Computed values

Calculations on orthorhombic HfTi3C2N2 (space group Pmm2) with PET-OMat-S (machine-learned potential) yield a unit cell volume of 84.24 Å³ and a number of atoms in the cell of 8.
With DFT (r2SCAN), we obtain for hexagonal TiCoSb (space group P-62m) a volume of the unit cell of 144.8 Å³, a number of formula units Z of 3 and a volume per atom of 16.09 Å³.